At the r2SCAN meta-GGA level, Pd5Sn in C2/m shows an unscreened free-electron (Drude) plasma energy of 4.87 eV, a smallest eigenvalue of the unscreened plasma frequency tensor of 4.69 eV, a plasmonic quality factor −ε_1/ε_2 at 633 nm of 0.48, a percentage of solar radiation absorbed by an opaque slab of 33 %, a T_vis of a 10 nm film of 25 % and a hyperbolic window width of 0.00 eV.